{"formula": "glassy SiO2-Na2O-Li2O (23.3 mol% Na2O and 10 mol% Li2O, balance SiO2)", "xc": "r²SCAN+rVV10", "remark": "a learned potential made the glass", "Cahill-Pohl minimum thermal conductivity at 300 K [W/(m K)]": 0.97, "Cahill-Pohl minimum thermal conductivity at high temperature [W/(m K)]": 1.1, "longitudinal speed of sound [km/s]": 5.14, "transverse speed of sound [km/s]": 2.97}
{"formula": "glassy SnO2-In2O3-ZrO2-GeO2 (21.2 mol% In2O3, 17 mol% ZrO2 and 7.3 mol% GeO2, balance SnO2)", "xc": "r²SCAN+rVV10", "remark": "a learned potential made the glass", "Cahill-Pohl minimum thermal conductivity at 300 K [W/(m K)]": 0.95, "Cahill-Pohl minimum thermal conductivity at high temperature [W/(m K)]": 1.1, "longitudinal speed of sound [km/s]": 5.21, "transverse speed of sound [km/s]": 2.68}
{"formula": "amorphous H49C40B11 at 1.324 g/cm³", "xc": "r²SCAN+rVV10", "remark": "a learned potential made the glass", "Cahill-Pohl minimum thermal conductivity at 300 K [W/(m K)]": 1.4, "Cahill-Pohl minimum thermal conductivity at high temperature [W/(m K)]": 1.8, "longitudinal speed of sound [km/s]": 6.14, "transverse speed of sound [km/s]": 3.31}
{"formula": "glassy Si0.61C0.05H0.34 (2.059 g/cc)", "xc": "r²SCAN+rVV10", "remark": "a learned potential made the glass; the alloy has partly unmixed", "Cahill-Pohl minimum thermal conductivity at 300 K [W/(m K)]": 1.1, "Cahill-Pohl minimum thermal conductivity at high temperature [W/(m K)]": 1.4, "longitudinal speed of sound [km/s]": 7.00, "transverse speed of sound [km/s]": 3.94}
{"formula": "amorphous Hf59Nb29Y12 oxide", "xc": "r²SCAN+rVV10", "remark": "a learned potential made the glass", "Cahill-Pohl minimum thermal conductivity at 300 K [W/(m K)]": 0.91, "Cahill-Pohl minimum thermal conductivity at high temperature [W/(m K)]": 1.0, "longitudinal speed of sound [km/s]": 4.88, "transverse speed of sound [km/s]": 2.55}
{"formula": "glassy Si0.87Al0.13O1.77N0.11", "xc": "r²SCAN+rVV10", "remark": "a learned potential made the glass", "Cahill-Pohl minimum thermal conductivity at 300 K [W/(m K)]": 1.1, "Cahill-Pohl minimum thermal conductivity at high temperature [W/(m K)]": 1.3, "longitudinal speed of sound [km/s]": 6.31, "transverse speed of sound [km/s]": 3.72}
{"formula": "glassy Se68As25Sn7", "xc": "r²SCAN+rVV10", "remark": "a learned potential made the glass; its conductivities tend to be high", "Cahill-Pohl minimum thermal conductivity at 300 K [W/(m K)]": 0.25, "Cahill-Pohl minimum thermal conductivity at high temperature [W/(m K)]": 0.26, "longitudinal speed of sound [km/s]": 2.13, "transverse speed of sound [km/s]": 1.14}
{"formula": "glassy Al2O3-HfO2-SrO (27.6 mol% HfO2 and 9.8 mol% SrO, balance Al2O3)", "xc": "r²SCAN+rVV10", "remark": "a learned potential made the glass", "Cahill-Pohl minimum thermal conductivity at 300 K [W/(m K)]": 1.2, "Cahill-Pohl minimum thermal conductivity at high temperature [W/(m K)]": 1.5, "longitudinal speed of sound [km/s]": 6.37, "transverse speed of sound [km/s]": 3.46}
{"formula": "glassy Al2O3-ZrO2-SiO2 (36.9 mol% ZrO2 and 9.2 mol% SiO2, balance Al2O3)", "xc": "r²SCAN+rVV10", "remark": "a learned potential made the glass", "Cahill-Pohl minimum thermal conductivity at 300 K [W/(m K)]": 1.3, "Cahill-Pohl minimum thermal conductivity at high temperature [W/(m K)]": 1.6, "longitudinal speed of sound [km/s]": 6.91, "transverse speed of sound [km/s]": 3.80}
{"formula": "glassy MgO-doped SiO2 (22 mol% MgO)", "xc": "r²SCAN+rVV10", "remark": "a learned potential made the glass", "Cahill-Pohl minimum thermal conductivity at 300 K [W/(m K)]": 1.0, "Cahill-Pohl minimum thermal conductivity at high temperature [W/(m K)]": 1.2, "longitudinal speed of sound [km/s]": 5.83, "transverse speed of sound [km/s]": 3.34}
{"formula": "glassy Sn0.71Ga0.21In0.08O1.855", "xc": "r²SCAN+rVV10", "remark": "a learned potential made the glass", "Cahill-Pohl minimum thermal conductivity at 300 K [W/(m K)]": 0.99, "Cahill-Pohl minimum thermal conductivity at high temperature [W/(m K)]": 1.1, "longitudinal speed of sound [km/s]": 5.44, "transverse speed of sound [km/s]": 2.76}
{"formula": "amorphous Zn46Ge29Sn25 oxide", "xc": "r²SCAN+rVV10", "remark": "a learned potential made the glass", "Cahill-Pohl minimum thermal conductivity at 300 K [W/(m K)]": 0.96, "Cahill-Pohl minimum thermal conductivity at high temperature [W/(m K)]": 1.1, "longitudinal speed of sound [km/s]": 5.02, "transverse speed of sound [km/s]": 2.63}
{"formula": "glassy Si0.1B0.52N0.15H0.23 (2.345 g/cc)", "xc": "r²SCAN+rVV10", "remark": "a learned potential made the glass", "Cahill-Pohl minimum thermal conductivity at 300 K [W/(m K)]": 1.9, "Cahill-Pohl minimum thermal conductivity at high temperature [W/(m K)]": 3.4, "longitudinal speed of sound [km/s]": 10.9, "transverse speed of sound [km/s]": 6.32}
{"formula": "glassy B2O3-SiO2 (46.2 mol% SiO2, balance B2O3)", "xc": "r²SCAN+rVV10", "remark": "a learned potential made the glass", "Cahill-Pohl minimum thermal conductivity at 300 K [W/(m K)]": 0.86, "Cahill-Pohl minimum thermal conductivity at high temperature [W/(m K)]": 0.94, "longitudinal speed of sound [km/s]": 4.35, "transverse speed of sound [km/s]": 2.59}
{"formula": "amorphous Ga26Ge25Se49", "xc": "r²SCAN+rVV10", "remark": "a learned potential made the glass; its conductivities tend to be high", "Cahill-Pohl minimum thermal conductivity at 300 K [W/(m K)]": 0.44, "Cahill-Pohl minimum thermal conductivity at high temperature [W/(m K)]": 0.45, "longitudinal speed of sound [km/s]": 3.30, "transverse speed of sound [km/s]": 1.86}
{"formula": "glassy Si39Se31Sb19Te11", "xc": "r²SCAN+rVV10", "remark": "a learned potential made the glass; its conductivities tend to be high", "Cahill-Pohl minimum thermal conductivity at 300 K [W/(m K)]": 0.37, "Cahill-Pohl minimum thermal conductivity at high temperature [W/(m K)]": 0.38, "longitudinal speed of sound [km/s]": 2.99, "transverse speed of sound [km/s]": 1.71}
{"formula": "glassy Al2O3-doped HfO2 (3.6 mol% Al2O3)", "xc": "r²SCAN+rVV10", "remark": "a learned potential made the glass", "Cahill-Pohl minimum thermal conductivity at 300 K [W/(m K)]": 0.95, "Cahill-Pohl minimum thermal conductivity at high temperature [W/(m K)]": 1.1, "longitudinal speed of sound [km/s]": 4.96, "transverse speed of sound [km/s]": 2.53}
{"formula": "amorphous Hf50La39Si11 oxynitride with 47% N", "xc": "r²SCAN+rVV10", "remark": "a learned potential made the glass", "Cahill-Pohl minimum thermal conductivity at 300 K [W/(m K)]": 0.78, "Cahill-Pohl minimum thermal conductivity at high temperature [W/(m K)]": 0.85, "longitudinal speed of sound [km/s]": 4.56, "transverse speed of sound [km/s]": 2.36}
{"formula": "glassy Al0.61Mg0.23Sr0.16O0.56N0.5", "xc": "r²SCAN+rVV10", "remark": "a learned potential made the glass", "Cahill-Pohl minimum thermal conductivity at 300 K [W/(m K)]": 1.2, "Cahill-Pohl minimum thermal conductivity at high temperature [W/(m K)]": 1.6, "longitudinal speed of sound [km/s]": 7.17, "transverse speed of sound [km/s]": 3.97}
{"formula": "amorphous Sn69Ga31 oxide", "xc": "r²SCAN+rVV10", "remark": "a learned potential made the glass", "Cahill-Pohl minimum thermal conductivity at 300 K [W/(m K)]": 1.0, "Cahill-Pohl minimum thermal conductivity at high temperature [W/(m K)]": 1.2, "longitudinal speed of sound [km/s]": 5.45, "transverse speed of sound [km/s]": 2.82}
{"formula": "amorphous Al61Hf18Si14Zr7 oxide", "xc": "r²SCAN+rVV10", "remark": "a learned potential made the glass", "Cahill-Pohl minimum thermal conductivity at 300 K [W/(m K)]": 1.2, "Cahill-Pohl minimum thermal conductivity at high temperature [W/(m K)]": 1.5, "longitudinal speed of sound [km/s]": 6.36, "transverse speed of sound [km/s]": 3.43}
{"formula": "glassy Si0.82Mg0.18O1.44N0.25", "xc": "r²SCAN+rVV10", "remark": "a learned potential made the glass; the cells have voids", "Cahill-Pohl minimum thermal conductivity at 300 K [W/(m K)]": 1.2, "Cahill-Pohl minimum thermal conductivity at high temperature [W/(m K)]": 1.4, "longitudinal speed of sound [km/s]": 6.45, "transverse speed of sound [km/s]": 3.85}
{"formula": "glassy K2O-doped SiO2 (14.3 mol% K2O)", "xc": "r²SCAN+rVV10", "remark": "a learned potential made the glass; the cells have voids", "Cahill-Pohl minimum thermal conductivity at 300 K [W/(m K)]": 0.80, "Cahill-Pohl minimum thermal conductivity at high temperature [W/(m K)]": 0.87, "longitudinal speed of sound [km/s]": 4.66, "transverse speed of sound [km/s]": 2.69}
{"formula": "glassy B2O3-doped SiO2 (2.6 mol% B2O3)", "xc": "r²SCAN+rVV10", "remark": "a learned potential made the glass", "Cahill-Pohl minimum thermal conductivity at 300 K [W/(m K)]": 1.0, "Cahill-Pohl minimum thermal conductivity at high temperature [W/(m K)]": 1.2, "longitudinal speed of sound [km/s]": 5.72, "transverse speed of sound [km/s]": 3.44}
{"formula": "glassy Se72In14Ag9As5", "xc": "r²SCAN+rVV10", "remark": "a learned potential made the glass; its conductivities tend to be high", "Cahill-Pohl minimum thermal conductivity at 300 K [W/(m K)]": 0.31, "Cahill-Pohl minimum thermal conductivity at high temperature [W/(m K)]": 0.32, "longitudinal speed of sound [km/s]": 2.55, "transverse speed of sound [km/s]": 1.32}